DFT results

* C$_{15}$H$_{12}$Cl$_2$N$_2$ (P-1): r2SCAN+rVV10 density of states effective mass for electrons 3.6 mₑ, effective DOS N$_c$ (T = 300 K) 1.7e+20 cm^-3, E$_{CB2}$ − E$_{CB1}$ 0.21 eV, effective hole mass 7.0 mₑ, valence-band density-of-states effective mass 6.3 mₑ, effective density of states in the valence band at 300 K 3.9e+20 cm^-3
* MnNa$_2$SiSe$_4$ (P-4): DFT (PBEsol) (remark: doubtful) hole eff. mass (directional harmonic avg.) 4.598 mₑ
* AlMg$_4$Sc$_3$ (Immm): DFT (r2SCAN) spectral bandwidth of optical hyperbolicity 0.00 eV, CIELAB chroma C*$_{ab}$ 7, L* 85, redness (a*) -2, b* 7, lowest plasma energy ħω_p over all polarisations 2.80 eV
* WCrIr6 (P4/mmm): PBEsol+DMFT maximum long-time d-shell magnetic moment in the paramagnetic phase 2.070 μB, largest instantaneous d-shell magnetic moment 2.778 μB